RPA@r2SCAN run on AlNb2Mo in Fm-3m finished: total energy with respect to the Immm structure = 39.75 meV per atom
DFT (r2SCAN) run on Ga2ScY2 in C2/m finished: saturation magnetisation μ_0M_s = 0.10 T, spin polarisation P(EF) = 1 %
DFT (r2SCAN) run on ordered Hf0.5Ti0.5Ir in Cmcm finished: principal component of the electric field gradient at the titanium site = -1.18 ×10²¹ V/m², asymmetry parameter of the electric field gradient at Ti = 0.99
PET-OMAD-S (machine-learned potential) run on CsCuS in P63/mmc finished: volume per atom = 24.2 Å³/atom
SCAN run on Hf3MgC4 in Pm-3m finished: volume per atom = 12.2 Å³/atom
r2SCAN+rVV10 run on AlMg2AgSe4 in I-42m finished: per-axis rms displacement of Ag atoms from equilibrium at 298 K = 0.171 Å, per-axis rms displacement of Mg atoms from equilibrium at 298 K = 0.127 Å, per-axis rms displacement of Al atoms from equilibrium at 298 K = 0.109 Å, per-axis rms displacement of Se atoms from equilibrium at 298 K = 0.118 Å
DFT (LDA) run on Pt6CrNb in P4/mmm (remark: doubtful: it includes the strain energy of another functional's geometry) finished: ΔEf = -0.44 eV atom⁻¹
LDA (VWN) run on Ta2Ni5Pd5 in Pmmm, -3% uniaxial strain along [010] finished: theoretical VBM–CBM gap = 0.00 eV
r2SCAN+rVV10 run on Rb2CaEuP2 in P-4m2 finished: principal component of the electric field gradient at the rubidium site = -2.33 ×10²¹ V/m², asymmetry parameter of the electric field gradient at Rb = 0.17, modulus of the rubidium nuclear quadrupole coupling e²Qq/h = 7.51 MHz, highest Rb NQR frequency = 3.77 MHz, principal component of the electric field gradient at the calcium site = 2.28 ×10²¹ V/m², asymmetry parameter of the electric field gradient at Ca = 0.00
DFT (r2SCAN) run on VNp2Na3Se6 in C2/m, 237Np Mössbauer spectrum finished: Np isomer shift δ (vs. NpAl2) = 13 mm/s
WC run on InTi2Si in P4/mmm (remark: doubtful) finished: Fermi-surface average of vF = 3.356 10⁵ m/s
hybrid DFT (HSE06) run on PbAgLi2F8 in Cmmm finished: theoretical VBM–CBM gap = 3.05 eV